[r2SCAN+rVV10] DySb [Fm-3m] (remark: metallic, and in good metals electrons carry most of the heat): electronic part of the thermal conductivity (WF law, r2SCAN, 300 K) = 33 W/m-K, ratio of bulk to shear moduli (K/G) = 1.59, compressional wave velocity = 3.93 km/s, shear sound velocity = 2.30 km/s, average acoustic velocity = 2.55 km/s, Debye characteristic temperature = 246 K, theoretical minimum κL = 0.50 W/m-K
[r2SCAN with HSE06 band edges] bismuth platinate pyrochlore, Bi on the Pt site (BiPt): (0/-1) acceptor level below the conduction band = 1.04 eV
[r2SCAN+D3(BJ)] Ga6Se5S [Cm]: directionally averaged hole effective mass (harmonic mean) = 0.332 m_e, highest phonon frequency at q = 0 for the cell used in the calculation = 323.2 cm-1, excess enthalpy over a mechanical mixture of R3̄m GaS and R3̄m GaSe = 2.515 meV atom⁻¹
[r2SCAN] PtSi₃P₂ [P1] (remark: signs depend on the cell's orientation): r12 (ionic) = 0.11 pm/V, r61 (ionic) = 0.00 pm/V, r21 (ionic) = 0.17 pm/V, r41 (ionic) = -0.06 pm/V, r52 (ionic) = 0.01 pm/V, r62 (ionic) = -0.08 pm/V
[r2SCAN+rVV10 with HSE06 band edges] Sr₃SnO (100)/NaI (100) Schottky contact (remark: this method failed a lab check: a barrier's change between two metals on one substrate): φBn = 1.59 eV, φBp = 2.88 eV
[PBEsol] Cd4STe3 [C2/m]: lowest zone-center optical phonon frequency (negative if imaginary) = 25.19 cm-1
[HSE06] Ca2BiSb [R3m]: calculated fundamental gap including spin–orbit effects = 0.00 eV
[r2SCAN+rVV10] Rb₃VO₃S [R3c]: convex hull distance ΔE_hull = 22 meV atom⁻¹, energy of cohesion = 4.55 eV atom⁻¹, crystal density = 3.39 g/cc
[PBEsol] UPTe [I4/mmm], neutral P vacancy (VP), supercell size: 30 atoms, reference: pure elements: ΔEf = 2.01 eV
[r2SCAN+SOC] LiLaSbH [P4/nmm]: SOC-induced valence-band spin splitting = 0.00 meV, linear-in-k valence-band spin-splitting parameter = 0.00 eV Å, spin-splitting energy ΔE (CB) = 0.00 meV, linear spin-splitting coefficient of the conduction band = 0.00 eV Å
[r2SCAN+U] KNi(SO₄)F [Pna2₁]: convex hull distance ΔE_hull = 0.0 meV atom⁻¹, crystal density = 3.20 g/cc
[TPSSh] high quartz (silica): calculated band gap Eg = 7.08 eV; vs measured: SiO2 (phase not stated): band gap = 9.0 eV (300 K)
[r2SCAN] AlB2-type hafnium diboride: rms electron velocity at the Fermi level = 10.34 10⁵ m/s, plasma frequency along the a axis = 4.92 eV, ωp,b = 4.92 eV, plasma frequency for light polarized along c = 4.72 eV
[r2SCAN] VO₂F (vanadium dioxyfluoride) [Cc]: frequency of the highest polar LO mode = 1049 cm-1
[vdW-DF2] Sb₄Se₄TeS [P2/m], (001) biaxial strain, ε = -1.5%: calculated lowest direct band-gap energy E_dir = 0.255 eV
[r2SCAN+rVV10] AgCdScCl₆ [P3̄1c]: in-plane (ab) hole effective mass = 2.7 m_e, c-axis hole effective mass = 2.2 m_e
[PBEsol, with the gap widened to HSE06's] Zn₂AsN₃ [Cmc2₁], carriers: electrons: high-frequency dielectric constant with the band gap corrected to the HSE06 value = 5.3, static dielectric constant ε0 with a scissor correction to the HSE06 gap = 10.4
[r2SCAN] LaPt2Si3 [I4/mmm]: density of states at the Fermi level with spin-orbit coupling = 0.59 per eV per atom, cohesive energy per atom with spin-orbit coupling (SOC) = 5.58 eV atom⁻¹
[r2SCAN+rVV10] Ag₅Br₄F₂ [C2/m]: Vzz(F) = -8.82 ×10²¹ V/m², EFG asymmetry parameter η at the F site = 0.52
[r2SCAN+rVV10] Ni₃Ge (111)/TmAu (111) junction: separation work = 3.03 J/m2, shortest interatomic distance across the interface = 2.59 angstrom, V_CPD = 1.38 eV
[r2SCAN+rVV10] BaGeAs2 [I-42d]: convex hull distance ΔE_hull = 43 meV atom⁻¹, energy of cohesion = 3.83 eV atom⁻¹, crystal density = 5.35 g/cc
[HSE06+SOC] In₀.₃₁₂₅Al₀.₆₈₇₅As₀.₆₈₇₅Sb₀.₃₁₂₅/InP heterojunction, strained to InP (110): conduction band offset ΔEc (positive if lower in In₀.₃₁₂₅Al₀.₆₈₇₅As₀.₆₈₇₅Sb₀.₃₁₂₅) = -0.588 eV, valence band offset ΔEv (positive if lower in InP) = 0.515 eV, calculated energy gap of In₀.₃₁₂₅Al₀.₆₈₇₅As₀.₆₈₇₅Sb₀.₃₁₂₅ = 1.46 eV, calculated energy gap of InP = 1.38 eV
[PBEsol] MgAl₄As₄Se [R3m]: lowest zone-center optical phonon frequency (negative if imaginary) = 37.99 cm-1, ⟨ε∞⟩ = 8.576, static refractive index n(0) averaged over directions = 2.929, birefringence (ne − no) = -0.067
[r2SCAN+rVV10 with HSE06 band edges] P42/mnm TaO2(100) on R-3m MgCN2(01-12), fit 2 (remark: this method failed a lab check: a barrier's change between two metals on one substrate): φBn = 3.09 eV, φBp = 1.94 eV